revTPSS run on monoclinic BaSb3 (#14) finished: unit-cell volume (16 atoms) = 571.5 Å³
r2SCAN+rVV10 run on monoclinic Pd2IrTe4 (#10) finished: volume of the conventional unit cell (7 atoms) = 161.1 Å³